DFT results

Q: What does DFT (r2SCAN) give for Rb$_2$LiAg$_3$F$_{12}$ (space group No. 148)?
A: The modulus of the lithium nuclear quadrupole coupling e²Qq/h is 0.024 MHz, the highest pure quadrupole resonance frequency of lithium is 0.012 MHz, the main component V$_{zz}$ of the EFG tensor at Ag is -21.3 ×10²¹ V/m² and the silver electric field gradient (EFG) asymmetry parameter is 0.07.

Q: What does r²SCAN+U+rVV10 give for K$_2$MoOCl$_5$ (space group No. 62)?
A: The modulus of the molybdenum nuclear quadrupole coupling e²Qq/h is 0.609 MHz, the highest pure quadrupole resonance frequency of molybdenum is 0.166 MHz, the main component V$_{zz}$ of the EFG tensor at O is -5.72 ×10²¹ V/m², the oxygen electric field gradient (EFG) asymmetry parameter is 0.06, the modulus of the oxygen nuclear quadrupole coupling e²Qq/h is 3.54 MHz and the highest pure quadrupole resonance frequency of oxygen is 1.06 MHz.

Q: What does DFT (r2SCAN) give for KGdO$_2$ (space group No. 166)?
A: The modulus of the gadolinium nuclear quadrupole coupling e²Qq/h is 543 MHz, the highest pure quadrupole resonance frequency of gadolinium is 272 MHz, the main component V$_{zz}$ of the EFG tensor at O is 0.41 ×10²¹ V/m², the oxygen electric field gradient (EFG) asymmetry parameter is 0.03, the modulus of the oxygen nuclear quadrupole coupling e²Qq/h is 0.252 MHz and the highest pure quadrupole resonance frequency of oxygen is 0.076 MHz.

Q: What does r²SCAN+rVV10 give for Fr$_5$AgPoO$_2$ (space group No. 123)?
A: The modulus of the oxygen nuclear quadrupole coupling e²Qq/h is 5.53 MHz and the highest pure quadrupole resonance frequency of oxygen is 1.66 MHz.

Task: estimate the r²SCAN+rVV10 result for CsKBr$_2$F$_2$ (space group No. 107).
Answer: modulus of the potassium nuclear quadrupole coupling e²Qq/h 1.62 MHz and highest pure quadrupole resonance frequency of potassium 0.808 MHz

Task: estimate the DFT (r2SCAN) result for Co$_2$PdPt$_8$ (space group No. 12).
Answer: modulus of the palladium nuclear quadrupole coupling e²Qq/h 20.7 MHz and highest pure quadrupole resonance frequency of palladium 6.20 MHz

Task: estimate the DFT (r2SCAN) result for CaAg$_5$Ga$_2$ (space group No. 71).
Answer: modulus of the gallium nuclear quadrupole coupling e²Qq/h 24.4 MHz and highest pure quadrupole resonance frequency of gallium 12.4 MHz

Q: What does r²SCAN+rVV10 give for CsNaTiS$_3$ (space group No. 15)?
A: The modulus of the sodium nuclear quadrupole coupling e²Qq/h is 0.789 MHz, the highest pure quadrupole resonance frequency of sodium is 0.422 MHz, the main component V$_{zz}$ of the EFG tensor at Ti is 0.81 ×10²¹ V/m², the titanium electric field gradient (EFG) asymmetry parameter is 0.58, the modulus of the titanium nuclear quadrupole coupling e²Qq/h is 4.84 MHz and the highest pure quadrupole resonance frequency of titanium is 1.00 MHz.

Task: estimate the DFT (r2SCAN) result for V2CoNi (space group P4/mmm).
Answer: modulus of the cobalt nuclear quadrupole coupling e²Qq/h 2.23 MHz, highest pure quadrupole resonance frequency of cobalt 0.478 MHz, main component V$_{zz}$ of the EFG tensor at Ni -0.43 ×10²¹ V/m², nickel electric field gradient (EFG) asymmetry parameter 0.00, modulus of the nickel nuclear quadrupole coupling e²Qq/h 1.68 MHz and highest pure quadrupole resonance frequency of nickel 0.840 MHz

Task: estimate the r²SCAN+U result for CuNiPt$_2$O$_6$ (space group No. 65).
Answer: modulus of the nickel nuclear quadrupole coupling e²Qq/h 67.9 MHz and highest pure quadrupole resonance frequency of nickel 34.0 MHz

Task: estimate the DFT (r2SCAN) result for SrCoIO$_6$ (space group No. 149).
Answer: modulus of the cobalt nuclear quadrupole coupling e²Qq/h 9.03 MHz, highest pure quadrupole resonance frequency of cobalt 1.94 MHz, main component V$_{zz}$ of the EFG tensor at I 4.45 ×10²¹ V/m², iodine electric field gradient (EFG) asymmetry parameter 0.00, modulus of the iodine nuclear quadrupole coupling e²Qq/h 73.9 MHz and highest pure quadrupole resonance frequency of iodine 22.2 MHz

Q: What does r²SCAN+rVV10 give for RbNbOI$_4$ (space group No. 5)?
A: The modulus of the niobium nuclear quadrupole coupling e²Qq/h is 90.0 MHz, the highest pure quadrupole resonance frequency of niobium is 14.9 MHz, the main component V$_{zz}$ of the EFG tensor at O is -1.99 ×10²¹ V/m², the oxygen electric field gradient (EFG) asymmetry parameter is 0.22, the modulus of the oxygen nuclear quadrupole coupling e²Qq/h is 1.23 MHz and the highest pure quadrupole resonance frequency of oxygen is 0.366 MHz.

Task: estimate the DFT (r2SCAN) result for CaLa$_2$Pd$_4$Ga$_3$ (space group No. 115).
Answer: modulus of the lanthanum nuclear quadrupole coupling e²Qq/h 27.0 MHz and highest pure quadrupole resonance frequency of lanthanum 5.57 MHz

Task: estimate the r²SCAN+U result for BaNiTeO6 (space group P312).
Answer: modulus of the oxygen nuclear quadrupole coupling e²Qq/h 7.43 MHz and highest pure quadrupole resonance frequency of oxygen 2.06 MHz

Q: What does DFT (r2SCAN) give for LaZn$_9$Al$_2$ (space group No. 141)?
A: The modulus of the aluminum nuclear quadrupole coupling e²Qq/h is 4.71 MHz and the highest pure quadrupole resonance frequency of aluminum is 1.30 MHz.

Q: What does DFT (r2SCAN) give for BaLaPt$_8$B$_2$ (space group No. 191)?
A: The modulus of the lanthanum nuclear quadrupole coupling e²Qq/h is 90.9 MHz, the highest pure quadrupole resonance frequency of lanthanum is 19.5 MHz and the boron electric field gradient (EFG) asymmetry parameter is 0.00.

Q: What does DFT (r2SCAN) give for NiIr$_4$ZnGa$_2$ (space group No. 123)?
A: The modulus of the zinc nuclear quadrupole coupling e²Qq/h is 0.163 MHz and the highest pure quadrupole resonance frequency of zinc is 0.049 MHz.

Task: estimate the DFT (r2SCAN) result for CuZnGa$_4$ (space group No. 140).
Answer: modulus of the zinc nuclear quadrupole coupling e²Qq/h 14.0 MHz, highest pure quadrupole resonance frequency of zinc 4.21 MHz, main component V$_{zz}$ of the EFG tensor at Ga 1.53 ×10²¹ V/m², gallium electric field gradient (EFG) asymmetry parameter 0.43, modulus of the gallium nuclear quadrupole coupling e²Qq/h 6.35 MHz and highest pure quadrupole resonance frequency of gallium 3.27 MHz

Task: estimate the DFT (r2SCAN) result for monoclinic LuOF.
Answer: modulus of the oxygen nuclear quadrupole coupling e²Qq/h 0.482 MHz, highest pure quadrupole resonance frequency of oxygen 0.144 MHz, main component V$_{zz}$ of the EFG tensor at F -2.93 ×10²¹ V/m² and fluorine electric field gradient (EFG) asymmetry parameter 0.93

Task: estimate the DFT (r2SCAN) result for RbNH2SO3 (space group Pbca, no. 61).
Answer: modulus of the nitrogen nuclear quadrupole coupling e²Qq/h 4.24 MHz, highest pure quadrupole resonance frequency of nitrogen 3.61 MHz, main component V$_{zz}$ of the EFG tensor at S 2.53 ×10²¹ V/m², sulfur electric field gradient (EFG) asymmetry parameter 0.29, modulus of the sulfur nuclear quadrupole coupling e²Qq/h 4.25 MHz and highest pure quadrupole resonance frequency of sulfur 2.15 MHz

Q: What does DFT (r2SCAN) give for Li$_4$TaO$_5$ (space group No. 87)?
A: The modulus of the tantalum nuclear quadrupole coupling e²Qq/h is 2500 MHz and the highest pure quadrupole resonance frequency of tantalum is 536 MHz.

Task: estimate the DFT (r2SCAN) result for Ta$_2$GaSb$_3$ (space group No. 115).
Answer: modulus of the gallium nuclear quadrupole coupling e²Qq/h 41.0 MHz and highest pure quadrupole resonance frequency of gallium 20.5 MHz

Task: estimate the DFT (r2SCAN) result for Sr$_2$MgPd$_3$Sn$_4$ (space group No. 115).
Answer: modulus of the magnesium nuclear quadrupole coupling e²Qq/h 1.45 MHz and highest pure quadrupole resonance frequency of magnesium 0.435 MHz

Q: What does DFT (r2SCAN) give for Ta2CoNiIr2Zn2 (space group P-4m2)?
A: The modulus of the zinc nuclear quadrupole coupling e²Qq/h is 0.481 MHz and the highest pure quadrupole resonance frequency of zinc is 0.136 MHz.

Task: estimate the r²SCAN+rVV10 result for RbLiU$_2$Se$_5$ (space group No. 140).
Answer: modulus of the lithium nuclear quadrupole coupling e²Qq/h 0.054 MHz and highest pure quadrupole resonance frequency of lithium 0.027 MHz

Task: estimate the DFT (r2SCAN) result for SrZr2Pt2 (space group I4/mmm).
Answer: modulus of the zirconium nuclear quadrupole coupling e²Qq/h 40.7 MHz and highest pure quadrupole resonance frequency of zirconium 12.2 MHz

Q: What does DFT (r2SCAN) give for NiRuSb$_6$ (space group No. 12)?
A: The modulus of the ruthenium nuclear quadrupole coupling e²Qq/h is 26.8 MHz and the highest pure quadrupole resonance frequency of ruthenium is 8.03 MHz.

Q: What does DFT (r2SCAN) give for MoPdPt$_4$ (space group No. 12)?
A: The modulus of the palladium nuclear quadrupole coupling e²Qq/h is 96.8 MHz and the highest pure quadrupole resonance frequency of palladium is 28.9 MHz.

Task: estimate the DFT (r2SCAN) result for CaLaRh$_4$Ge$_4$ (space group No. 123).
Answer: modulus of the lanthanum nuclear quadrupole coupling e²Qq/h 39.4 MHz, highest pure quadrupole resonance frequency of lanthanum 8.45 MHz, main component V$_{zz}$ of the EFG tensor at Rh -1.69 ×10²¹ V/m² and rhodium electric field gradient (EFG) asymmetry parameter 0.35

Q: What does DFT (r2SCAN) give for Ba$_3$Pd$_4$Ga$_4$ (space group No. 217)?
A: The modulus of the palladium nuclear quadrupole coupling e²Qq/h is 42.2 MHz, the highest pure quadrupole resonance frequency of palladium is 12.7 MHz, the main component V$_{zz}$ of the EFG tensor at Ga is -9.00 ×10²¹ V/m², the gallium electric field gradient (EFG) asymmetry parameter is 0.00, the modulus of the gallium nuclear quadrupole coupling e²Qq/h is 37.2 MHz and the highest pure quadrupole resonance frequency of gallium is 18.6 MHz.

Q: What does r²SCAN+rVV10 give for C$_3$H$_4$N$_2$OS (space group No. 14)?
A: The modulus of the sulfur nuclear quadrupole coupling e²Qq/h is 36.6 MHz and the highest pure quadrupole resonance frequency of sulfur is 20.2 MHz.

Task: estimate the r²SCAN+rVV10 result for C$_4$H$_4$CuN$_2$O$_4$Re (space group No. 14).
Answer: modulus of the rhenium nuclear quadrupole coupling e²Qq/h 327 MHz and highest pure quadrupole resonance frequency of rhenium 90.3 MHz